Computed values

PET-MAD-S 1.6 (machine-learned potential) run on ZrMoC2 (P4/mmm) finished: cell volume V = 46.20 Å³, number of atoms in the cell = 4
PBEsol run on MgAlLuO4 (I4mm) finished: cell volume V (Z = 2) = 148.8 Å³, volume per atom = 10.63 Å³
SevenNet-l3i5+D3(BJ) (machine-learned potential) run on CdZnTe2 (R3m) finished: cell volume V (hexagonal axes) = 376.6 Å³, number of formula units Z = 3, volume per atom = 31.38 Å³
r2SCAN+rVV10 run on Mg2ZnAs2 (I4_1/acd) finished: cell volume V = 3547 Å³, number of atoms in the cell = 160
r²SCAN run on Li2SnTe3 (Cc) finished: cell volume V (24 atoms) = 788.9 Å³
r²SCAN run on WTiO4 (Pmc2_1) finished: cell volume V (Z = 2) = 196.4 Å³
r²SCAN run on MgFe3O5 (Cmcm) (remark: not the ground state) finished: cell volume V (Z = 4) = 354.0 Å³
HSE06 run on SrAg2SeTe (P3m1) finished: cell volume V = 136.5 Å³, number of formula units Z = 1
r²SCAN run on Mo2Ru3 (P3m1) finished: cell volume V = 144.2 Å³, number of formula units Z = 2, volume per atom = 14.42 Å³
PET-MAD-S 1.6 (machine-learned potential) run on WAlN2 (P6_3/mmc) finished: cell volume V (Z = 2) = 74.79 Å³
r²SCAN run on TaGeSi (P3212) finished: cell volume V (Z = 3) = 136.8 Å³, volume per atom = 15.20 Å³
r2SCAN+rVV10 run on Cs2AgUCl6 (Fm-3m) finished: cell volume V (40 atoms) = 1271 Å³
r²SCAN run on Sr2PtAu (P4/mmm) finished: cell volume V = 104.2 Å³, number of formula units Z = 1
r²SCAN run on HfNbMo2C2 (P3m1) finished: cell volume V (6 atoms) = 82.16 Å³, volume per atom = 13.69 Å³
PET-OMat-S+D3(BJ) (machine-learned potential) run on ordered Ge0.75Si0.25 (P3m1) finished: cell volume V (4 atoms) = 88.64 Å³
r²SCAN run on FePt6Ga (P4/mmm) finished: cell volume V = 118.4 Å³, number of atoms in the cell = 8